DFT-PBEsol predicts that Hf2ZrO6 (space group Cm) has a unit cell volume of 232.6 Å³, a number of formula units Z of 2 and a volume per atom of 12.92 Å³.

DFT-PBEsol gives CsGeO (space group I4/mmm) a cell volume of 360.4 Å³ and a number of atoms in the cell of 12.

DFT-PBEsol gives Sc3HfN4 (space group Pm-3m) a unit cell volume of 89.22 Å³ and a number of formula units Z of 1.

DFT-PBEsol predicts that InCsO2 (space group P6_3/mmc) has a unit cell volume of 133.7 Å³ and a number of formula units Z of 2.

r2SCAN+rVV10 gives PdFeSb6 (space group C2/m) a volume of the conventional unit cell (Z = 4) of 780.5 Å³ and a volume per atom of 24.39 Å³.

DFT-r2SCAN predicts that Hg3Cs2C22 (space group P-1) has a unit cell volume (Z = 2) of 764.1 Å³ and a volume per atom of 14.15 Å³.

DFT-PBE gives NbNiAs (space group Pnma) a volume of the conventional unit cell (Z = 4) of 172.6 Å³ and a volume per atom of 14.38 Å³.

MACE-MPA-0 (machine-learned potential) predicts that BaCa2LaNi (space group P4/mmm) has a unit cell volume of 185.7 Å³, a number of formula units Z of 1 and a volume per atom of 37.14 Å³.

DFT-r2SCAN gives VZr4C4 (space group I4/m) a unit cell volume (18 atoms) of 245.7 Å³.

DFT-r2SCAN gives W8O25 (space group P1) a unit-cell volume (Z = 1) of 430.7 Å³ and a volume per atom of 13.05 Å³.

DFT-PBEsol gives SnMgCS (space group R3m) a volume of the conventional unit cell (hexagonal axes) of 241.5 Å³ and a number of formula units Z of 3.

r2SCAN+rVV10 predicts that KAg (space group Fm-3m) has a unit cell volume of 315.1 Å³ and a number of atoms in the cell of 8.

DFT-r2SCAN gives W2NbCN2 (space group C2) a cell volume V (Z = 2) of 125.6 Å³.

DFT-PBE predicts that Zr3Hf5Si8 (space group C2) has a volume of the unit cell of 554.2 Å³ and a number of formula units Z of 2.

DFT-PBEsol predicts that InGaN2 (space group P-4m2) has a unit cell volume of 53.26 Å³ and a number of formula units Z of 1.

r2SCAN+rVV10 gives Cu2PF (space group P1) a cell volume V (80 atoms) of 1060 Å³.